We ran optB88-vdW on monoclinic CaClBr [P21/m] and found that its cell volume (Z = 2) is 168.5 Å³ and its volume per atom is 28.08 Å³. We ran r²SCAN on La3IrPt [C2/m] and found that its unit cell volume is 621.9 Å³ and its number of atoms in the cell is 20. We ran HSE06 on cubic LaInF6 [Fm-3m] and found that its volume of the conventional unit cell (32 atoms) is 684.5 Å³. We ran rVV10 on Zr3VTe8 [R-3m] and found that its cell volume (hexagonal axes) is 1122 Å³ and its number of formula units Z is 3.